DFT results

Q: What does r2SCAN+rVV10 give for amorphous Si59N36B5 at 2.596 g/cm³ (remark: a learned potential made the glass)?
A: The vibrational entropy (300 K) is 1.65 k_B per atom and the zero-point energy per atom is 93.1 meV atom⁻¹.

Task: estimate the r2SCAN result for LaMgGa₂ [Pnma].
Answer: energy above the ground-state hull 24 meV atom⁻¹, cohesive energy 3.44 eV per atom, density of states at the Fermi level 0.42 per eV per atom, Sommerfeld parameter γ from the bare DOS at EF 4.00 mJ/(mol K²) and density 5.36 g cm⁻³

Task: estimate the r2SCAN+rVV10 result for CaCrC [P4/nmm].
Answer: energy above the ground-state hull 125 meV atom⁻¹, cohesive energy 4.60 eV per atom, density of states at the Fermi level 0.44 per eV per atom, Sommerfeld parameter γ from the bare DOS at EF 3.12 mJ/(mol K²) and density 3.57 g cm⁻³

Q: What does r2SCAN give for Zr₁₀RhSb₅ [I422]?
A: The energy above the ground-state hull is 11 meV atom⁻¹, the cohesive energy is 5.47 eV per atom, the density of states at the Fermi level is 0.65 per eV per atom, the Sommerfeld parameter γ from the bare DOS at EF is 24.6 mJ/(mol K²), the density is 7.76 g cm⁻³ and the formation energy with SOC is -0.781 eV per atom.

Task: estimate the r2SCAN result for PdAl₂ with 3/7 substitution of Pd atoms by Co (remark: it fails the test of stability).
Answer: relative formation volume ΔVf/V_elements 7.62 %, formation enthalpy ΔHf -0.462 eV/atom and formation energy relative to competing phases 0.13 eV/atom

Task: estimate the PBEsol+DMFT result for FeCu2Sn4 [I4/mmm].
Answer: γ 11.970 mJ/(mol K²)

Q: What does PBEsol+DMFT give for CoAl3 [P-3m1]?
A: The γ is 10.832 mJ/(mol K²).

Task: estimate the r2SCAN result for Ni₂FeGa [Fm3̄m].
Answer: energy above the ground-state hull 29 meV atom⁻¹, cohesive energy 4.44 eV per atom, density of states at the Fermi level 0.92 per eV per atom, Sommerfeld parameter γ from the bare DOS at EF 8.72 mJ/(mol K²) and density 8.68 g cm⁻³

Q: What does PBEsol+DMFT give for MnFe₃Si₄ [R3] (-0.8% equibiaxial strain in (0001))?
A: The γ is 26.344 mJ/(mol K²).

Task: estimate the r2SCAN+rVV10 result for CoPd₃Te₈ [C2/m].
Answer: energy above the ground-state hull 5 meV atom⁻¹, cohesive energy 3.50 eV per atom, density of states at the Fermi level 0.35 per eV per atom, Sommerfeld parameter γ from the bare DOS at EF 10.0 mJ/(mol K²), density 8.06 g cm⁻³ and formation energy with SOC -0.303 eV per atom

Task: estimate the PBEsol+DMFT result for TiTaW₂ [Imm2].
Answer: γ 8.728 mJ/(mol K²)

Task: estimate the r2SCAN result for tellurium (Te) [P3₁21] (external pressure of 1.5 GPa).
Answer: lowest zone-center optical phonon frequency (negative if imaginary) 88.45 cm⁻¹, linear CTE α_avg (300 K) 15.91 ×10⁻⁶ K⁻¹, linear thermal expansivity normal to the c-axis at 300 K 23.62 ×10⁻⁶ K⁻¹, Gruneisen gamma at 300 K 1.033, heat capacity at constant pressure (300 K) 24.86 J/(mol K) and entropy at 298.15 K 48.59 J/(mol K)
As measured, Te (P3121) at ambient pressure has a linear thermal expansion coefficient of 27.5 10⁻⁶/K (in the basal plane, 273 to 373 K), a Grüneisen parameter of 1.28 (298 K) and a heat capacity of 25.8 J/(mol K). As measured, Te (hexagonal, P3121) at ambient pressure has a linear thermal expansion coefficient of 16.8 10⁻⁶/K (293 K). As measured, Te (trigonal, P3121) at ambient pressure has a standard entropy of 49.7 J/(mol K) (298 K).

Task: estimate the PBEsol+DMFT result for WPd₃ [Pmmn].
Answer: γ 6.428 mJ/(mol K²)

Q: What does r2SCAN+rVV10 give for CaBi₂Se₄ [R3̄m]?
A: The phonon contribution to the entropy (T = 50 K) is 49.0 J/(mol K), the phonon contribution to the entropy (T = 100 K) is 125.3 J/(mol K), the phonon contribution to the entropy (T = 200 K) is 231.0 J/(mol K), the phonon contribution to the entropy (T = 298 K) is 297.5 J/(mol K), the phonon contribution to the entropy (T = 600 K) is 417.2 J/(mol K) and the phonon contribution to the entropy (T = 1000 K) is 506.1 J/(mol K).

Task: estimate the r2SCAN result for Ti₅Nb₂Pd [I4/mmm].
Answer: energy above the ground-state hull 70 meV atom⁻¹, cohesive energy 5.15 eV per atom, density of states at the Fermi level 1.28 per eV per atom, Sommerfeld parameter γ from the bare DOS at EF 24.16 mJ/(mol K²) and density 6.58 g cm⁻³

Task: estimate the harmonic phonons (r2SCAN+U, with PBEsol+U's Born charges) result for Cu₂ZnNiO₄ [P4₁22].
Answer: high-to-low edge ratio of the lowest vibrational band gap in r2SCAN with a Hubbard U correction (1 if no gap exists) 1, E_ZPE (r²SCAN+U) 56.8 meV atom⁻¹, S_vib (298 K, r2SCAN+U) 168.8 J/(mol K) and phonon heat capacity at 298 K in the harmonic approximation (r2SCAN+U) 163.2 J/(mol K)